DFT results

| Crystal | Symmetry | Method | Result | observed |
|---|---|---|---|---|
| Am5V2O12 | C2/m, No. 12 | HSE06 | highest Am on-site moment magnitude within atom-centered spheres 5.38 Bohr magnetons; highest V on-site moment magnitude within atom-centered spheres 0.80 Bohr magnetons | - |
| LiAc3V2O9 | C2, No. 5 | HSE06 | highest V on-site moment magnitude within atom-centered spheres 0.74 Bohr magnetons | - |
| SrIrTeO6 | P312, No. 149 | HSE06 | highest Ir on-site moment magnitude within atom-centered spheres 0.49 Bohr magnetons; highest O on-site moment magnitude within atom-centered spheres 0.11 Bohr magnetons | - |
| hausmannite (manganese(II,III) oxide) | - | HSE06 | highest Mn on-site moment magnitude within atom-centered spheres 4.05 Bohr magnetons | ordered moment = 3.78 μB (hausmannite, for Mn, 29 K, tetrahedral A site) |